Calculated properties

hexagonal Mg₃NiRh₂In₃ (P6̄2m)
functional: r²SCAN
volume of the conventional unit cell: 156.3 Å³
number of formula units Z: 1
volume per atom: 17.37 Å³

L10 PtPd
functional: mBEEF
unit cell volume (Z = 1): 29.51 Å³

orthorhombic CaCdSbI (Pmm2)
functional: PBE
unit cell volume (4 atoms): 179.8 Å³

orthorhombic YAu₃S₃ (Pbcm)
functional: r2SCAN+rVV10
cell volume: 667.5 Å³
number of formula units Z: 4

orthorhombic MoNi (Pmma)
functional: MACE-MPA-0 (machine-learned potential)
unit cell volume (Z = 2): 52.58 Å³

tetragonal NbRuRhCu (P4mm)
functional: PBE
volume of the unit cell: 58.08 Å³
number of formula units Z: 1

In3GaAs2Bi2 (Pmm2)
functional: PBEsol
cell volume V: 250.2 Å³
number of formula units Z: 1
volume per atom: 31.28 Å³

tetragonal URuSb₂ (P4/nmm)
functional: PET-OMat-S (machine-learned potential)
volume of the conventional unit cell (Z = 2): 176.3 Å³